Simulation summary

TiPd$_{2}$O$_{6}$ (space group P-31m) by mBEEF → unit cell volume (9 atoms) 93.15 Å³
SrAg2Se2 (space group C2/c) by PBEsol → volume of the conventional unit cell 481.8 Å³, number of atoms in the cell 20
body-centered cubic molybdenum by PBE → volume of the conventional unit cell 31.71 Å³, number of atoms in the cell 2, volume per atom 15.86 Å³
Ru$_{2}$Al$_{3}$ (space group I4/mmm) by PBEsol → unit cell volume 134.5 Å³, number of formula units Z 2, volume per atom 13.45 Å³
Ca2PtB (space group R3m) by PBEsol → cell volume (hexagonal axes, Z = 3) 275.2 Å³
TiMo$_{3}$ (space group Immm) by AM05 → cell volume V 121.7 Å³, number of atoms in the cell 8, volume per atom 15.21 Å³
ordered Mg$_{0.5}$Zn$_{0.5}$S (space group R3m) by r2SCAN → unit cell volume (hexagonal axes, 12 atoms) 253.2 Å³, volume per atom 21.10 Å³
SrSn$_{2}$Te$_{3}$ (space group C2/m) by PET-OMAD-S (machine-learned potential) → unit cell volume 397.3 Å³, number of atoms in the cell 12
skutterudite rhodium triphosphide by PBE → cell volume V 523.2 Å³, number of atoms in the cell 32
Cr$_{3}$Ta$_{7}$O$_{19}$ (space group Pm) by r2SCAN → unit cell volume 692.5 Å³, number of atoms in the cell 58
LaHfSiB$_{3}$O$_{10}$ (space group Pc) by HSE06 → unit cell volume 317.1 Å³, number of atoms in the cell 32
LuAP (space group Pmc2$_{1}$) by PET-OMat-S (machine-learned potential) → conventional cell volume 109.0 Å³, number of atoms in the cell 10
NiAu$_{3}$In$_{2}$ (space group P-3m1) by HSE06 → cell volume 105.7 Å³, number of formula units Z 1
SrAgSb (space group P6$_{3}$/mmc) by r2SCAN → unit-cell volume 171.7 Å³, number of formula units Z 2
PbHgSeTe (space group P-6m2) by r2SCAN+rVV10 → unit-cell volume 304.3 Å³, number of atoms in the cell 8, volume per atom 38.03 Å³
ZrGeSb (space group P4/nmm) by r2SCAN → volume of the conventional unit cell (Z = 2) 127.2 Å³